Simulation summary

Crystal	Space group	Case	Theory	Remark	Result
titanium vanadium nitride Ti3VN4	#221	isolated Al impurity	r2SCAN	it replaces V	heat of solution ΔH_sol at the solubility limit 0.84 eV; ΔV -1.2 Å³ per solute atom
niobium telluride Nb3Te4	#176	isolated Cu impurity	r²SCAN+rVV10	it replaces Nb	heat of solution ΔH_sol at the solubility limit 0.79 eV; ΔV 6.5 Å³ per solute atom
IrO2	P42/mnm	dilute Mn solute	r2SCAN	it replaces Ir	heat of solution ΔH_sol at the solubility limit 0.33 eV; ΔV -4.1 Å³ per solute atom; magnetic moment m of the solute 2.5 Bohr magnetons
3R-CaSi2	R-3m	dilute Ga solute	r2SCAN	it replaces Si	heat of solution ΔH_sol at the solubility limit 0.28 eV; ΔV 5.7 Å³ per solute atom; E_bind of the solute with its most strongly bound neighboring vacancy 0.18 eV
MnGaGe	P4/nmm	dilute Pd solute	r2SCAN	it replaces Mn	heat of solution ΔH_sol at the solubility limit 0.53 eV; ΔV 0.6 Å³ per solute atom
titanium zinc nitride Ti3ZnN	#221	isolated Ga impurity	r2SCAN	it replaces Zn	heat of solution ΔH_sol at the solubility limit 0.40 eV; ΔV 0.1 Å³ per solute atom
L12 FePt3	Pm-3m	dilute Y solute	r2SCAN	it replaces Fe	heat of solution ΔH_sol at the solubility limit 0.69 eV; ΔV 10.6 Å³ per solute atom
scandium rhodium phosphide ScRh6P4	#174	isolated Hf impurity	r2SCAN	it replaces Sc	heat of solution ΔH_sol at the solubility limit 0.63 eV; ΔV 0.6 Å³ per solute atom